Computed values

Formula	Symmetry	Method	Result	experiment
CaMnSe2	No. 166	r²SCAN	energy above hull (E_hull) 59 meV atom⁻¹; cohesion energy 4.17 eV/atom; mass density 4.56 g cm⁻³	-
Cs2CdI2Cl2	I4/mmm	r2SCAN+rVV10	energy above hull (E_hull) 0.0 meV atom⁻¹; cohesion energy 2.90 eV/atom; mass density 4.40 g cm⁻³; formation enthalpy with spin-orbit coupling -1.692 eV/atom	-
AgCuF3	P21/c	r²SCAN	energy above hull (E_hull) 1 meV atom⁻¹; cohesion energy 3.45 eV/atom; mass density 5.99 g cm⁻³	-
TlHg3As2Cl3	No. 57	r2SCAN+rVV10	energy above hull (E_hull) 0.0 meV atom⁻¹; cohesion energy 2.27 eV/atom; mass density 7.48 g cm⁻³; formation enthalpy with spin-orbit coupling -0.632 eV/atom	-
C3H3NOS2	No. 14	r2SCAN+rVV10	energy above hull (E_hull) 171 meV atom⁻¹; cohesion energy 4.62 eV/atom; mass density 1.73 g cm⁻³	-
Cs2RbAs2Cl9	No. 164	r2SCAN+rVV10	energy above hull (E_hull) 3 meV atom⁻¹; cohesion energy 3.04 eV/atom; mass density 3.36 g cm⁻³	-
C6H4PbS2	No. 14	r2SCAN+rVV10	energy above hull (E_hull) 177 meV atom⁻¹; cohesion energy 5.01 eV/atom; mass density 3.45 g cm⁻³; formation enthalpy with spin-orbit coupling -0.008 eV/atom	-
MgB12H12	No. 9	r2SCAN+rVV10	energy above hull (E_hull) 0.0 meV atom⁻¹; cohesion energy 4.47 eV/atom; mass density 1.32 g cm⁻³	-
C16H36Cu2F12N6O4P2	P-1	r2SCAN+rVV10	energy above hull (E_hull) 154 meV atom⁻¹; cohesion energy 4.28 eV/atom; mass density 1.95 g cm⁻³	-
NaPuVBr6	P-31c	r2SCAN+U	energy above hull (E_hull) 17 meV atom⁻¹; mass density 4.69 g cm⁻³	-
C11H12N2S	No. 2	r2SCAN+rVV10	energy above hull (E_hull) 162 meV atom⁻¹; cohesion energy 4.87 eV/atom; mass density 1.44 g cm⁻³	-
RbNiScF6	No. 74	r2SCAN+U	energy above hull (E_hull) 30 meV atom⁻¹; mass density 3.44 g cm⁻³	-
Pb(SH)2	No. 6	r²SCAN	energy above hull (E_hull) 45 meV atom⁻¹; cohesion energy 3.00 eV/atom; mass density 4.28 g cm⁻³; formation enthalpy with spin-orbit coupling -0.280 eV/atom	-
Cs2Cu3HfF12	No. 166	r²SCAN	energy above hull (E_hull) 1 meV atom⁻¹; cohesion energy 4.44 eV/atom; mass density 4.75 g cm⁻³; formation enthalpy with spin-orbit coupling -2.774 eV/atom	-
Rb2Ca2US6	C2/m	r2SCAN+rVV10	energy above hull (E_hull) 45 meV atom⁻¹; cohesion energy 4.61 eV/atom; mass density 3.53 g cm⁻³; formation enthalpy with spin-orbit coupling -1.849 eV/atom	-
NiAs-type MgTe	-	r2SCAN+rVV10	energy above hull (E_hull) 23 meV atom⁻¹; cohesion energy 3.17 eV/atom; mass density 4.85 g cm⁻³; formation enthalpy with spin-orbit coupling -0.997 eV/atom	MgTe (phase not stated): cohesive energy 571 kJ/mol (heats of formation), formation enthalpy -209.3 kJ/mol (298.15 K); MgTe (wurtzite, P63mc): density 3.85 g/cm³
Ca2SiS8O28	No. 14	r²SCAN	energy above hull (E_hull) 0.0 meV atom⁻¹; cohesion energy 4.58 eV/atom; mass density 2.60 g cm⁻³	-
Cs2BaNp2O7	No. 139	r2SCAN+U	energy above hull (E_hull) 8 meV atom⁻¹; mass density 7.18 g cm⁻³	-
Na2SrP2S6·8H2O	No. 15	r2SCAN+rVV10	energy above hull (E_hull) 15 meV atom⁻¹; cohesion energy 3.68 eV/atom; mass density 2.04 g cm⁻³	-
La3FeAlS7	No. 173	r²SCAN	energy above hull (E_hull) 0.0 meV atom⁻¹; cohesion energy 5.36 eV/atom; mass density 4.39 g cm⁻³	-
KC4O3SF9	No. 2	r2SCAN+rVV10	energy above hull (E_hull) 148 meV atom⁻¹; cohesion energy 4.51 eV/atom; mass density 2.51 g cm⁻³	-
MgAs2Se4	R-3m	r2SCAN+rVV10	energy above hull (E_hull) 52 meV atom⁻¹; cohesion energy 3.14 eV/atom; mass density 5.15 g cm⁻³	-
MgCr2O4	Fd-3m	r2SCAN+U	energy above hull (E_hull) 0.0 meV atom⁻¹; mass density 4.39 g cm⁻³	density 4.415 g/cm³ (magnesiochromite, X-ray density)
Fr2YInI6	Fm-3m	r2SCAN+rVV10	energy above hull (E_hull) 45 meV atom⁻¹; mass density 4.79 g cm⁻³; formation enthalpy with spin-orbit coupling -1.424 eV/atom	-
ordered Zr0.5Ti0.5O2	No. 65	r²SCAN	energy above hull (E_hull) 79 meV atom⁻¹; cohesion energy 7.08 eV/atom; mass density 4.84 g cm⁻³	Zr0.5Ti0.5O2 (orthorhombic, Pbcn): density 5.15 g/cm³ (theoretical density from unit cell)
V3O(PO4)3	No. 11	r2SCAN+U	energy above hull (E_hull) 48 meV atom⁻¹; mass density 3.15 g cm⁻³	-
Ag2RuF6	P4/mnc	r²SCAN	energy above hull (E_hull) 32 meV atom⁻¹; cohesion energy 3.56 eV/atom; mass density 5.42 g cm⁻³	-
RbKMnCl6	No. 149	r2SCAN+U+rVV10	energy above hull (E_hull) 128 meV atom⁻¹; mass density 2.30 g cm⁻³	-
FeV(PO4)2	P1	r2SCAN+U	energy above hull (E_hull) 18 meV atom⁻¹; mass density 3.42 g cm⁻³	-
Al2Te2IBr	No. 8	r2SCAN+rVV10	energy above hull (E_hull) 19 meV atom⁻¹; cohesion energy 3.31 eV/atom; mass density 4.01 g cm⁻³; formation enthalpy with spin-orbit coupling -0.729 eV/atom	-
KCaCuH4	No. 11	r²SCAN	energy above hull (E_hull) 0.0 meV atom⁻¹; cohesion energy 2.73 eV/atom; mass density 2.40 g cm⁻³	-
Rb2K2CdAs2	No. 166	r2SCAN+rVV10	energy above hull (E_hull) 1 meV atom⁻¹; cohesion energy 2.09 eV/atom; mass density 3.04 g cm⁻³	-